DFT results

Sb$_2$O$_5$ (diantimony pentoxide) (C2/c)
functional: DFT-r2SCAN
convex hull distance ΔE$_{hull}$: 0.0 meV per atom
cohesive energy (E$_{coh}$): 4.17 eV/atom
crystallographic density D$_x$: 6.65 g cm⁻³
formation energy per atom including spin-orbit coupling: -1.403 eV/atom
experimental value: cohesive energy 4.2 eV per atom, density 6.7 g/cm³, formation enthalpy -1007.5 kJ/mol

GaAlSb2 (R3m), Ga on Al's site, in the growth that favours it most
functional: r2SCAN+rVV10 with HSE06 band edges
defect formation energy at the valence band maximum (q = 0): -0.03 eV

Ti2Ni2Cu2GaAl (P-4m2)
functional: DFT-r2SCAN
Ti 3d partial density of states at the Fermi level per eV per Ti atom: 0.84
Ni 3d partial density of states at the Fermi level per eV per Ni atom: 0.38
Cu 3d partial density of states at the Fermi level per eV per Cu atom: 0.15
Ga 4s partial density of states at the Fermi level per eV per Ga atom: 0.011
Ga 4p partial density of states at the Fermi level per eV per Ga atom: 0.19
Al 3p partial density of states at the Fermi level per eV per Al atom: 0.23

NbRh$_6$Ti$_5$ (Immm)
functional: DFT-r2SCAN
calculated band gap: 0.0 eV

LaMnN2 (Pmmn), at 600 K
functional: DFT-r2SCAN
median heat-carrier speed in the most thermally conductive direction: 2.7 km s⁻¹
median lifetime of phonons carrying heat along the best-conducting direction: 2.3 ps

Br$_4$Cs$_5$H (I4/mmm)
functional: DFT-HSE06
calculated E$_g$ (direct): 3.97 eV
calculated band gap with SOC: 3.82 eV

C$_{15}$H$_{17}$N$_3$O$_2$ (P2$_1$)
functional: r2SCAN+rVV10
E(VB) − E(VB−1): 0.00 eV

InSbSe$_5$Sn$_2$ (Cmc2$_1$)
functional: r2SCAN+rVV10
electron effective mass m*: 0.30 mₑ

MgGeN2 (Cm), at 600 K
functional: DFT-r2SCAN
median mean free path of heat carriers: 56 nm
median v$_g$ (heat carriers): 4.4 km s⁻¹
τ$_{median}$ of heat-conducting phonons: 13 ps

ordered Cs$_{0.8}$K$_{0.2}$H (R$\bar{3}$m), (11$\bar{2}$0) surface plane, 6.5-Å-thick slab
functional: DFT-r2SCAN
surface energy per unit area: 0.2 J/m^2

low quartz (silicon dioxide), Va$_{\mathrm{O}}$–Va$_{\mathrm{O}}$
functional: DFT-HSE06
remark: shallow levels aren't counted
min. stable charge state: -1 e

CoPd$_2$Se$_4$ (Imma)
functional: DFT-r2SCAN
absorptive part of the interband relative permittivity at 3 eV: 12
absorptive part of the interband relative permittivity at 5 eV: 3.9

BiHf$_2$InPd$_2$ (I$\bar{4}$2d)
functional: DFT-r2SCAN
convex hull distance ΔE$_{hull}$: 0.0 meV per atom
cohesive energy (E$_{coh}$): 4.86 eV/atom
crystallographic density D$_x$: 11.37 g cm⁻³
formation energy per atom including spin-orbit coupling: -0.574 eV/atom

Am$_2$O$_6$Th (P$\bar{3}$m1)
functional: DFT-r2SCAN
magnetic moment: 1.1 μ_B/atom

Hf$_3$Si (Cmcm), spin-orbit: if heavy
functional: Eliashberg theory (on r2SCAN's linear response, with PBEsol's spin-orbit correction)
intrinsic coherence length ξ$_0$ (r²SCAN, SOC-corrected where applicable): 320 nm
relative spread of the superconducting gap over the Fermi surface (r2SCAN, with any SOC correction): 50 %
twice the first moment of the Eliashberg function α²F(ω): 112 meV²

CoNNbO (P4/nmm)
functional: BEEF-vdW
formation enthalpy: -0.7 eV/atom

In$_9$Pd$_2$Sr$_3$ (Immm)
functional: DFT-r2SCAN
width of the photon-energy range with hyperbolic dispersion: 0.00 eV
⟨ε$_2$^inter⟩ (800–2500 nm): 45

CaF$_3$In (R3m)
functional: DFT-r2SCAN
magnitude of e²qQ/h at the In site: 255 MHz
highest nuclear quadrupole resonance frequency of indium: 42.5 MHz
electric field gradient V$_{zz}$ at F: -2.51 ×10²¹ V/m²
η$_Q$(F): 0.95

In(101) [I4/mmm]/Ag$_2$SO$_4$(001) [Fddd] junction
functional: r2SCAN+rVV10
closest atomic contact across the interface: 2.45 Å
dipole potential step across the interface: -1.01 eV

BC$_2$F$_2$LiO$_4$ (Cmcm)
functional: DFT-r2SCAN
band gap pressure coefficient: -54.5 meV/GPa
calculated dE_g/d ln V: 0.96 eV
calculated a$_V$ (lowest direct gap): 0.67 eV
bulk modulus (K): 17.6 GPa

ordered Cd$_{0.8}$Zn$_{0.2}$S (I$\bar{4}$), bands: hse06, direction: fastest, kelvin: 300, field: 100, length: 50
functional: ensemble Monte Carlo (on r2SCAN's valleys corrected by HSE06)
peak electron drift velocity: 2.01 10⁷ cm/s
field required for 90% of maximum electron velocity: 49 kV/cm
field strength at which the electron drift velocity v$_d$ peaks: 62 kV/cm
percentage fall in electron velocity from its maximum on doubling the field: 34 %
drift velocity of electrons in an electric field of 100 kV/cm: 1.56 10⁷ cm/s
average electron energy at 100 kV/cm: 1.173 eV

YFe2CP (Cmcm)
functional: DFT-r2SCAN
remark: metallic, and in good metals electrons carry most of the heat
Pugh's ratio B/G: 1.44
longitudinal wave speed c$_L$: 6.55 km s⁻¹
shear sound velocity: 3.93 km s⁻¹
average sound velocity: 4.35 km s⁻¹
T$_D$: 546 K
lower limit of lattice thermal conductivity: 1.4 W m⁻¹ K⁻¹

AlGa$_2$Li$_4$ (R$\bar{3}$m)
functional: DFT-r2SCAN
volume per atom: 15 Å³/atom

BiO$_6$PbYZr (Pc), (100) surface plane
functional: r2SCAN+rVV10
remark: may be polar
surface energy per unit area: 0.4 J/m^2